Simulation summary

r²SCAN predicts that Sn3Ga3Y2 in Pmmm, orthorhombic has an elastic shear modulus of 27.5 GPa, an elastic modulus (E) of 72.5 GPa, a Poisson ratio of 0.32, a density ρ of 6.82 g/cm^3, an inverse volume compressibility of 67.2 GPa and an A^U of 0.44.

r²SCAN gives Sn6Mg6Ba in Immm, orthorhombic an occupation n_5p per Ba atom of 6.0, a centre of gravity of the occupied Ba 5p states with respect to the Fermi energy of -13.85 eV, an occupation n_5s per Sn atom of 1.8, a centre of gravity of the occupied Sn 5s states with respect to the Fermi energy of -7.29 eV, an occupation n_5p per Sn atom of 3.5 and a centre of gravity of the occupied Sn 5p states with respect to the Fermi energy of -2.46 eV.

r²SCAN gives In2Pd2Mg3 in R-3m, rhombohedral an orbital-resolved DOS at EF for Pd 4d (eV⁻¹ per Pd atom) of 0.12, an orbital-resolved DOS at EF for In 5s (eV⁻¹ per In atom) of 0.071 and an orbital-resolved DOS at EF for In 5p (eV⁻¹ per In atom) of 0.50.

HSE06 with spin–orbit coupling gives conduction-band electrons in TaInO4 in Cmmm, orthorhombic a S (300 K, doping 1e+18 cm⁻³) of -460 uV/K, a S (300 K, doping 1e+19 cm⁻³) of -266 uV/K, a S (300 K, doping 1e+20 cm⁻³) of -104 uV/K and a S (300 K, doping 1e+21 cm⁻³) of -39 uV/K.

r²SCAN predicts that Mg9YCa2 in R-3m, rhombohedral has a free-carrier plasma energy without interband screening of 4.21 eV, an unscreened plasma energy (minimum over polarisation directions) of 4.16 eV, a lowest plasmon energy ħω_pl of 10.39 eV, a localized surface plasmon resonance quality factor −ε1/ε2 at 633 nm of 0.66, a solar absorptance αs (opaque) of 27 % and a visible light transmittance of a 10 nm film of 28 %.

r2SCAN+rVV10 shifted to the HSE06 gap gives C11H21AlO6 in P-1, triclinic a principal refractive index at 589 nm (axis inclined 42° to c) of 1.52, a principal refractive index at 589 nm (37° from a) of 1.56 and a n (λ = 589 nm, E at 37° to b) of 1.57.

r²SCAN predicts that Sn3P4O14 in P21/c, monoclinic has a convex hull distance ΔE_hull of 34 meV atom⁻¹, a cohesion energy of 5.12 eV atom⁻¹, a density ρ of 3.85 g/cm^3 and a heat of formation with spin-orbit effects included of -2.107 eV atom⁻¹.

r²SCAN gives Nb3N in Pnma, orthorhombic an elastic shear modulus of 99.0 GPa, an elastic modulus (E) of 256 GPa, a Poisson ratio of 0.29, a density ρ of 8.04 g/cm^3, an inverse volume compressibility of 207 GPa and an A^U of 1.4.

r²SCAN predicts that ordered Hf1.5Ti0.5InC in P3m1, trigonal has an electric field gradient (EFG) Vzz at titanium nuclei of 1.76 ×10²¹ V/m², an electric field gradient asymmetry η at the titanium nucleus of 0.00, an absolute value of eQV_zz/h at the titanium nucleus of 10.5 MHz and a highest NQR transition frequency for Ti of 2.25 MHz.

r2SCAN+rVV10 predicts that In2S3 in Pbam has an average Bader volume of In of 17.6 Å^3 and an average Bader volume of S of 28.1 Å^3.

r²SCAN predicts that a self-trapped hole in Rb2ZnH4 in Pnma has a self-trapping energy of 0.81 eV, a height of the level above the top of the valence band of 2.06 eV, a lattice distortion energy of 1.25 eV and a migration barrier of 0.38 eV.

r²SCAN gives half-Heusler BiPtSc an occupation n_3d per Sc atom of 1.8, a centre of gravity of the occupied Sc 3d states with respect to the Fermi energy of -2.57 eV, an occupation n_5d per Pt atom of 9.0, a centre of gravity of the occupied Pt 5d states with respect to the Fermi energy of -4.04 eV, an occupation n_6s per Bi atom of 1.7 and a centre of gravity of the occupied Bi 6s states with respect to the Fermi energy of -11.90 eV.